First-principles data

CaGa4O7 in C2/c by DFT (r2SCAN) → splitting of the top two valence bands 0.23 eV
CsRb2LaBr6 in P21/c by r²SCAN+rVV10 → splitting of the top two valence bands 0.00 eV
orthorhombic Ba₂GaAlTe₅ in Cmc2₁, no. 36 by r²SCAN+rVV10 → splitting of the top two valence bands 0.02 eV
trigonal KCaAlH₆ in P312, no. 149 by DFT (r2SCAN) → splitting of the top two valence bands 0.00 eV
rhombohedral GaSnCl₃ in R3̄, no. 148 by r²SCAN+rVV10 → splitting of the top two valence bands 0.24 eV
trigonal Ta₃TeBr₄Cl₃ in P3m1, no. 156 by r²SCAN+rVV10 → splitting of the top two valence bands 0.01 eV
orthorhombic CsZnPdF₅ in Imma, no. 74 by DFT (r2SCAN) → splitting of the top two valence bands 0.89 eV
cubic Ba₂SrMoO₆ in Fm3̄m, no. 225 by DFT (r2SCAN) → splitting of the top two valence bands 0.00 eV